Computed values

derived from diffusion Monte Carlo on cohesion (with LDA's fixed nodes) and from the RPA on formation and cohesion (on r2SCAN's orbitals) run on orthorhombic Sr3MgO4 (Amm2, orthorhombic) finished: RPA underestimation of the cohesive energy = 0.15 eV/atom
derived from diffusion Monte Carlo on cohesion (with LDA's fixed nodes) and from the RPA on formation and cohesion (on r2SCAN's orbitals) run on CaSb4Te7 (P-3m1) finished: RPA underestimation of the cohesive energy = 0.15 eV/atom
derived from diffusion Monte Carlo on cohesion (with LDA's fixed nodes) and from the RPA on formation and cohesion (on r2SCAN's orbitals) run on BaCaMgAs2 (Cmc21) finished: RPA underestimation of the cohesive energy = 0.15 eV/atom
derived from diffusion Monte Carlo on cohesion (with LDA's fixed nodes) and from the RPA on formation and cohesion (on r2SCAN's orbitals) run on trigonal MgBeSiC2 (P3m1, trigonal) finished: RPA underestimation of the cohesive energy = 0.25 eV/atom
derived from diffusion Monte Carlo on cohesion (with LDA's fixed nodes) and from the RPA on formation and cohesion (on r2SCAN's orbitals) run on alpha-B6O finished: RPA underestimation of the cohesive energy = 0.38 eV/atom